1. CsRu2Se2 in I4/mmm: DFT (PBE) atomic volume 24 Å³/atom
2. LaZn in Pm-3m, No. 221: DFT (PBE) density of electronic states g(E) within roughly 0.2 eV on either side of the Fermi level 1.070 states/eV per atom, mean magnitude of the group velocity on the Fermi surface 3.928 10⁵ m/s